Computed values

Crystal, Space group, Method, Result
KMnPuSe3, "Cmcm, orthorhombic", r2SCAN+rVV10, distance to the next valence band of its spin 0.00 eV
Sn2AsS, "R-3m, rhombohedral", DFT-PBEsol, "density of states within about 0.2 eV of the Fermi level 0.525 states/eV per atom; Drude plasma energy (mean over directions) 6.015 eV; Drude plasma energy (in the basal plane) 6.107 eV; Drude plasma energy (along c) 5.827 eV; resistivity times mean free path, ρλ (mean over directions) 11.10 10⁻¹⁶ Ω m²; resistivity times mean free path, ρλ (in the basal plane) 10.61 10⁻¹⁶ Ω m²"